Simulation summary

compound	space group	theory	electron-phonon coupling constant λ	mean free path of electrons at 300 K [nm]
cubic Cu4AuRh	No. 216	r2SCAN	0.222	15.38
orthorhombic RhHfSi2	No. 31	r2SCAN	0.788	3.037